{"compound": "WNbPt2", "space_group": "Cmmm", "method": "BEEF-vdW", "remark": "without LO-TO splitting", "top optical phonon [cm-1]": 199}
{"compound": "GaIn3P4", "space_group": "P-4m2", "method": "r2SCAN meta-GGA", "energy of formation [eV/atom]": -0.39}
{"compound": "Cu4CaGe2", "space_group": "R-3m", "method": "r2SCAN meta-GGA", "interband ε2 (0.5 eV)": 33, "interband ε2 (0.75 eV)": 29, "interband ε2 (1 eV)": 28, "interband ε2 (1.25 eV)": 27, "interband ε2 (1.5 eV)": 21, "interband ε2 (2 eV)": 12}
{"compound": "BeZr2Sc2Y2B11", "space_group": "P-6m2", "system": "spin-orbit: if heavy", "method": "r2SCAN with the coupling to phonons", "Sommerfeld coefficient γ in r2SCAN, with any correction for spin-orbit coupling [mJ/(mol K²)]": 16.35}
{"compound": "Ta3TiB4", "space_group": "Pmm2", "system": "+2.4% axial strain in the [001] direction", "method": "MS1", "density of states within about 0.2 eV of the Fermi level [states/eV per atom]": 0.242}
{"compound": "TiUK2Se4", "space_group": "P2/m", "method": "r2SCAN+rVV10", "effective density of valence states at 300 K [per cm³]": 1.6e+20, "distance to the next valence band of its spin [eV]": 0.08, "distance to the valence top of the other spin [eV]": 1.59}
{"compound": "Ag4LaCaSi4", "space_group": "P4/mmm", "method": "r2SCAN meta-GGA", "remark": "metallic, and in good metals electrons carry most of the heat", "bulk over shear modulus": 1.76, "longitudinal sound speed [km/s]": 5.09, "transverse sound speed [km/s]": 2.89, "mean sound speed [km/s]": 3.22, "Debye temperature [K]": 356, "minimum lattice thermal conductivity [W/(m K)]": 0.84}
{"compound": "BaAgAmS3", "space_group": "C2/m", "method": "r2SCAN+rVV10", "field gradient Vzz (Ag) [×10²¹ V/m²]": -5.42, "field gradient's asymmetry (Ag)": 0.15, "field gradient Vzz (Ba) [×10²¹ V/m²]": 3.96, "field gradient's asymmetry (Ba)": 0.21, "quadrupole coupling size (Ba) [MHz]": 22.6, "highest NQR line (Ba) [MHz]": 11.4}